DFT results

| Compound | Space group | Method | Result |
|---|---|---|---|
| Mg2FeRu3Os2Si8 | #2 | HSE | calculated bandgap energy 0.4 eV |
| CaScPt2Zn2 | #164 | r²SCAN | average Bader charge of Ca 1.44 e; average Bader charge of Sc 1.65 e; average Bader charge of Pt -1.60 e; average Bader charge of Zn 0.06 e |
| CuN4H12I4 | #12 | r2SCAN+rVV10 | formation energy per atom -0.4 eV/atom |
| NiSn | #194 | r²SCAN | modulus of rigidity (G) 54 GPa; Young's modulus 143 GPa |